{"formula": "Ca₂In₃Sn", "sg": "Cm", "xc": "r2SCAN+SOC", "volume [Å³/atom]": 27.6}
{"formula": "Nb₂V₃Fe", "sg": "P6₃/mmc", "xc": "r2SCAN", "log moment slope with log volume": 5.43, "hydrostatic bulk modulus [GPa]": 188}
{"formula": "AgInBr2I2", "sg": "P1", "xc": "r2SCAN", "volume [Å³/atom]": 39.6}
{"formula": "Li₃Pu₂HfSe₆", "sg": "C2/m", "xc": "r2SCAN", "states at the Fermi level [per eV per atom]": 0.55}
{"formula": "Y4PdTe", "sg": "Pnma", "xc": "r2SCAN", "magnetisation [T]": 0.11, "spin polarisation at Fermi level [%]": -4}
{"formula": "Nb2AlC MAX phase", "sg": "P63/mmc", "xc": "r2SCAN", "percent change of axes for 1 percent of volume (a)": 0.33, "percent change of axes for 1 percent of volume (c)": 0.33}
{"formula": "Zr₅Te₈", "sg": "C2/m", "xc": "r2SCAN+rVV10", "remark": "metallic, and in good metals electrons carry most of the heat", "bulk over shear modulus": 1.60, "longitudinal sound speed [km/s]": 3.82, "transverse sound speed [km/s]": 2.23, "mean sound speed [km/s]": 2.47, "Debye temperature [K]": 239, "minimum lattice thermal conductivity [W/(m K)]": 0.49}
{"formula": "Bi₂MgSe₄", "sg": "R3̄m", "xc": "HSE06+SOC", "undoped conductivity over relaxation time (300 K) [×10¹⁸ per Ω m s]": 3.6e-05, "undoped conductivity over relaxation time (600 K) [×10¹⁸ per Ω m s]": 0.015, "undoped conductivity over relaxation time (900 K) [×10¹⁸ per Ω m s]": 0.14}
{"formula": "GaP(110) [F4̄3m]/BN(0001) [P6₃/mmc]", "xc": "r2SCAN+rVV10 with HSE06 band edges", "valence offset (film less substrate) [eV]": 1.14, "conduction offset (film less substrate) [eV]": -2.17}
{"formula": "TlH₂AsO₄", "sg": "I4̄2d", "xc": "r2SCAN", "quadrupole coupling size (O) [MHz]": 7.73, "highest NQR line (O) [MHz]": 2.22}
{"formula": "CaHgSiS₄", "sg": "Ama2", "xc": "r2SCAN+rVV10", "density [g/cm³]": 4.23, "cohesive energy [eV/atom]": 3.97}
{"formula": "SrMn₄O₈", "sg": "R3̄m", "xc": "HSE06", "calculated least direct gap [eV]": 1.43}
{"formula": "Sr₃PaPu₂N₆", "sg": "C2/m", "xc": "r2SCAN", "states at Fermi level with spin-orbit coupling [per eV per atom]": 0.46}
{"formula": "alpha-quartz SiO₂", "sg": "P3₂21", "case": "Si-site C adjacent to the Na interstitial (C_Si–Naᵢ)", "xc": "r2SCAN", "remark": "C_Si–Na_i can rearrange into a lower defect", "transition level above valence band (+2/+1) [eV]": -0.63, "transition level above valence band (+1/0) [eV]": 4.71}
{"formula": "Ag₂BeSnS₄", "sg": "I4̄", "case": "Sn-site Co (CoSn)", "xc": "r2SCAN with HSE06 band edges", "transition level above valence band (+1/0) [eV]": 0.38, "transition level below conduction band (+1/0) [eV]": 1.70, "transition level above valence band (0/-1) [eV]": 0.80, "transition level below conduction band (0/-1) [eV]": 1.27, "transition level above valence band (-1/-2) [eV]": 1.59, "transition level below conduction band (-1/-2) [eV]": 0.48}
{"formula": "LuMgNO", "sg": "P4/mmm", "xc": "PBEsol", "mean electron mass [m_e]": 0.17}
{"formula": "Sr₃PaV₂O₉", "sg": "P1", "xc": "HSE06", "calculated band gap [eV]": 1.83}
{"formula": "CrO₂(001) surface", "sg": "Pnma", "case": "terminated by 2 O, with Cr beneath", "xc": "r2SCAN", "moment within spheres of topmost atoms (Cr) [μB]": 1.66}
{"formula": "BaCuSn4", "sg": "Cmcm", "xc": "r2SCAN", "interband ε2 (3 eV)": 11, "interband ε2 (5 eV)": 5.2}
{"formula": "CaAg₂SiS₄", "sg": "I222", "xc": "r2SCAN", "remark": "without LO-TO splitting", "top optical phonon [cm-1]": 508}
{"formula": "CaGe₄O₉", "sg": "C2", "case": "negative charge carriers (e⁻)", "xc": "r2SCAN+SOC", "Seebeck coefficient at 900 K (doping 1e+18 per cm³) [μV/K]": -508, "Seebeck coefficient at 900 K (doping 1e+19 per cm³) [μV/K]": -312, "Seebeck coefficient at 900 K (doping 1e+20 per cm³) [μV/K]": -136}
{"formula": "non-crystalline Hf₀.₉Ba₀.₁O₁.₉", "xc": "r2SCAN with HSE06's shift", "remark": "a learned potential made the glass", "calculated Tauc gap [eV]": 5.522, "refractive index at 633 nm": 2.027}
{"formula": "TaCoNiIr", "sg": "Pmmm", "xc": "r2SCAN", "shear modulus [GPa]": 144, "Young's modulus [GPa]": 367, "Poisson ratio": 0.27, "density [g/cm³]": 15.6, "hydrostatic bulk modulus [GPa]": 267, "universal anisotropy index": 0.50}
{"formula": "SiSe₂", "sg": "I4̄2d", "case": "vacancy on the Se sublattice (VSe)", "xc": "HSE06", "transition level above valence band (+2/0) [eV]": 0.68, "transition level below conduction band (+2/0) [eV]": 2.60, "transition level above valence band (0/-1) [eV]": 2.51, "transition level below conduction band (0/-1) [eV]": 0.76, "transition level above valence band (-1/-2) [eV]": 2.68, "transition level below conduction band (-1/-2) [eV]": 0.59}
{"formula": "ordered Ba₀.₅Ca₀.₅", "sg": "P4/nmm", "xc": "r2SCAN+SOC", "remark": "doubtful: it includes the strain energy of another functional's geometry", "energy of formation [eV/atom]": 0.03}
{"formula": "A-site-ordered perovskite AgCu₃V₄O₁₂", "xc": "r2SCAN", "Curie temperature [K]": 294, "mean field temperature [K]": 362, "Curie Weiss temperature [K]": 362}
{"formula": "BaLa₅Al₂N₂", "sg": "P4/mmm", "xc": "r2SCAN", "bulk modulus [GPa]": 59}
{"formula": "Y₄Sc", "sg": "I4/mmm", "xc": "r2SCAN", "nearest neighbours (Y–Sc) [Å]": 3.43, "nearest neighbours (Y–Y) [Å]": 3.53}
{"formula": "ZrCu₂Pb", "sg": "P6₃/mmc", "xc": "LAK", "density of states within about 0.2 eV of the Fermi level [states/eV per atom]": 0.246}
{"formula": "C₁₆H₁₂CdN₆S₄", "sg": "P2₁/c", "xc": "r2SCAN+rVV10", "electron mass (along a) [m_e]": 3.0}
{"formula": "wolframite-type InVO₄", "case": "In-site Te (Te_In), 1 in 4", "xc": "HSE06", "remark": "doubtful", "calculated widest gap near the Fermi level [eV]": 2.117}
{"formula": "non-crystalline Al₀.₂₅Si₀.₁₂₅O₀.₆₂₅", "case": "interstitial O (Oᵢ), mean over sites, Fermi level at the valence band's top, against O2 molecules", "xc": "HSE06", "remark": "this method failed its lab check; a learned potential made the glass; HSE06 spreads holes too much in silica", "formation energy (charge +1) [eV]": 0.02, "formation energy (charge 0) [eV]": 1.11, "formation energy (charge -1) [eV]": 3.55, "formation energy (charge -2) [eV]": 5.52}